PBEsol run on Ag7Sn (Immm) finished: volume of the unit cell = 277.3 Å³, number of atoms in the cell = 16
LDA run on CoCuP4 (P-1) finished: volume of the unit cell (6 atoms) = 83.60 Å³
PBEsol run on Ni2RhV (P4/mmm) finished: volume of the unit cell (4 atoms) = 46.61 Å³
r2SCAN run on Y4CoCu3 (P4/mmm) finished: volume of the unit cell (Z = 1) = 164.0 Å³
r2SCAN run on NaAgCdSeS (P3m1) finished: volume of the unit cell = 228.7 Å³, number of atoms in the cell = 10
PBEsol run on MoPbSe4 (P-1) finished: volume of the unit cell = 299.8 Å³, number of formula units Z = 2, volume per atom = 24.98 Å³
rVV10 run on SSeSn (Ima2) finished: volume of the unit cell = 373.8 Å³, number of formula units Z = 4, volume per atom = 31.15 Å³
r2SCANh run on LuZr2O5F (P3m1) finished: volume of the unit cell (Z = 1) = 102.1 Å³
r2SCAN run on Co2Ge2Y (I4/mmm) finished: volume of the unit cell = 155.2 Å³, number of atoms in the cell = 10
PBEsol run on AlGa5N6 (Cm) finished: volume of the unit cell (24 atoms) = 269.0 Å³
PET-OMAD-S (machine-learned potential) run on S4TaY (P2/c) finished: volume of the unit cell (Z = 2) = 252.6 Å³, volume per atom = 21.05 Å³
HSEsol run on FrKAu2Cl6 (P21/m) finished: volume of the unit cell (20 atoms) = 608.4 Å³
r2SCAN+D3(BJ) run on vulcanite CuTe (Pmmn) finished: volume of the unit cell = 89.42 Å³, number of atoms in the cell = 4
PBEsol run on Cr3NiSi4 (R3) finished: volume of the unit cell (hexagonal axes, Z = 3) = 277.9 Å³
PBE run on GeMoSi5W2 (Cm) finished: volume of the unit cell = 251.3 Å³, number of formula units Z = 2
r2SCAN+D3(BJ)-ATM run on C6H6In2F2O4 (P-1) finished: volume of the unit cell = 215.9 Å³, number of atoms in the cell = 20, volume per atom = 10.79 Å³
PBEsol run on CsRb3Te4 (Pm) finished: volume of the unit cell (8 atoms) = 313.5 Å³
PBEsol run on Al7InN2Sb6 (Pmm2) finished: volume of the unit cell = 367.5 Å³, number of formula units Z = 1
PBEsol run on Pb4MgSe4S (I4) finished: volume of the unit cell = 531.7 Å³, number of atoms in the cell = 20, volume per atom = 26.58 Å³
r2SCAN run on As2CaSr (P-6m2) finished: volume of the unit cell = 115.1 Å³, number of formula units Z = 1
rev-vdW-DF2 run on Cs2S3Y2 (R-3m) finished: volume of the unit cell (hexagonal axes, 21 atoms) = 672.4 Å³
LDA run on N2TaW (P3m1) finished: volume of the unit cell (4 atoms) = 48.36 Å³
r2SCAN run on Y2Ni2Te (P-6m2) finished: volume of the unit cell (Z = 1) = 111.1 Å³, volume per atom = 22.22 Å³
r2SCAN+U run on Cr5F8O4 (Cm) finished: volume of the unit cell = 367.9 Å³, number of atoms in the cell = 34, volume per atom = 10.82 Å³
PBE run on Al16Mn7Y6 (I4/mmm) finished: volume of the unit cell (Z = 2) = 1026 Å³, volume per atom = 17.69 Å³
PBE run on BaIr2B2 (I4/mmm) finished: volume of the unit cell = 179.3 Å³, number of atoms in the cell = 10
r2SCAN run on Na2AuSbS4 (I-42m) finished: volume of the unit cell (Z = 2) = 421.4 Å³
MACE-MPA-0 (machine-learned potential) run on Pb6SeTe5 (P-3m1) finished: volume of the unit cell (12 atoms) = 414.0 Å³
r2SCAN run on CsInO2 (P63/mmc) finished: volume of the unit cell (Z = 2) = 135.7 Å³
PBEsol run on CoInY (C2/m) finished: volume of the unit cell = 239.5 Å³, number of atoms in the cell = 12
r2SCAN run on Ag5CdGe2 (Pmm2) finished: volume of the unit cell = 143.1 Å³, number of formula units Z = 1, volume per atom = 17.88 Å³
PBEsol run on VRuCo2 (P4/mmm) finished: volume of the unit cell = 45.58 Å³, number of formula units Z = 1, volume per atom = 11.39 Å³